Simulation summary

Task: estimate the r²SCAN result for the (11$\bar{2}$0) surface of Cu$_{7}$Al (No. 166) (slab thickness = 3.9 Å).
Answer: density of states within about 0.2 eV of the Fermi level 0.342 states/eV per atom

Q: What does r²SCAN give for La$_{12}$CoNiSb$_{10}$Te$_{2}$ (No. 25)?
A: The largest atomic moment is 1.77 μB, the magnetisation is 0.02 T, the size of the spin polarisation at Fermi level is 17 % and the lead of parallel spins over the best other order is 6 meV per magnetic atom.

Q: What does r2SCAN+rVV10 with HSE06 band edges give for B2 TbMg(110) on orthorhombic CsPbBr$_{3}$(010), fit 2 (remark: this method failed a lab check: a barrier's change between two metals on one substrate; 4f levels left out)?
A: The hole barrier is 1.23 eV.

Task: estimate the r²SCAN result for ordered Cd$_{0.25}$Zn$_{0.75}$S$_{0.25}$Te$_{0.75}$ (No. 38).
Answer: volume 27.7 Å³/atom